DFT results

Calculations on Au2Cu4Pd (P-4m2, No. 115) with PET-MAD-S 1.6 (machine-learned potential) yield an E_f of 0.03 eV per atom.

Calculations on Rh3Cu3Se8 (R-3m, No. 166) with r2SCAN yield an E_f of -0.38 eV per atom.

Calculations on Sn4Rh4Y3 (Immm, No. 71) with r2SCAN yield an E_f of -0.74 eV per atom.

Calculations on Hf2ScP2 (P4/mbm, No. 127) with r2SCAN yield an E_f of -1.23 eV per atom.

With r²SCAN+rVV10, we obtain for Bi3YS6 (P2_1/m, No. 11) an E_f of -0.93 eV per atom.

With SevenNet-0 (machine-learned potential), we obtain for TiY2LaO (P4/mmm, No. 123) an E_f of -1.02 eV per atom.

With r2SCAN, we obtain for Au8In3 (C2/m) an E_f of -0.14 eV per atom.

Calculations on Bi4O7 (P-1, No. 2) with r2SCAN yield an E_f of -1.20 eV per atom.